Computed values

r2SCAN+rVV10 gives a neutral magnesium-site vacancy in Mg4TeSe2S in P-4m2, no. 115 (2g site at (0, 0.5, 0.15), under Mg-rich conditions) a change of net moment of 0.0 μB. r²SCAN predicts that a neutral C vacancy in La2Si4CN6 in Pnma (C-rich) (remark: Another defect let the crystal relax to a form that is 2 meV per atom lower, so the crystal is unstable at 0 K, and these numbers are for the undistorted form) has a change of net moment of 0.0 μB. r²SCAN gives a neutral barium-site vacancy in barium tetratitanate in Pmmn, no. 59 (barium-rich environment) a change of net moment of 0.0 μB. r2SCAN+U gives a neutral oxygen-site vacancy in InCrO3 in Pnma, no. 62 (4c site (0.44, 0.25, 0.63), under O-rich conditions) a change of net moment of 0.0 μB. r²SCAN gives a neutral manganese-site vacancy in MnCo4Al5 in P4/mmm, no. 123 (manganese-rich environment) a change of net moment of 1.8 μB. r2SCAN+U predicts that a neutral cobalt-site vacancy in cobalt pyroborate in P-1, no. 2 (Wyckoff position 2i (0.23, 0.22, 0.36), Co-rich limit) has a change of net moment of 1 μB. r2SCAN+U gives a neutral oxygen-site vacancy in Sr3ScCrO6 in R-3c, no. 167 (oxygen-rich environment) a change of net moment of 0.0 μB. r²SCAN predicts that a neutral titanium-site vacancy in orthorhombic perovskite calcium titanium oxide (titanium-rich environment) has a change of net moment of 0.0 μB. r2SCAN+rVV10 gives a neutral Te vacancy in Sn3GeTe4 in R3m (site 9b at 0.16 0.84 0.52, Te-rich) a change of net moment of 0.0 μB.